Computed values

rhombohedral MoS2; HSE06; theoretical band gap: 1.5 eV
Mg2SnGeP4 (I-4, tetragonal); HSE06; theoretical band gap: 2.3 eV
VPdTe4 (Cm, monoclinic); optB86b-vdW; theoretical band gap: 0.0 eV
RbCdAlF6 (Imma, orthorhombic); HSE06; theoretical band gap: 6.8 eV
RbUS3 (Pm-3m, cubic); r²SCAN+rVV10; theoretical band gap: 1.0 eV
SrCaAuGa (Amm2); r²SCAN; theoretical band gap: 0.0 eV
Sr4SbPBr2 (I-4m2, tetragonal); MS-B86bl; theoretical band gap: 1.7 eV
AgGeCl3 (R3c); r²SCAN+rVV10; theoretical band gap: 3.4 eV
double perovskite Ba2MgWO6; r²SCAN0; theoretical band gap: 5.5 eV
LiMoOsAl (F-43m, cubic); HSE06; theoretical band gap: 0.0 eV
In2TeS4 (100) surface (I4/m, tetragonal), film 7.3 angstroms in thickness; HISS+SOC; theoretical band gap: 3.1 eV
La5In2Ga (Pbam); r²SCAN; theoretical band gap: 0.0 eV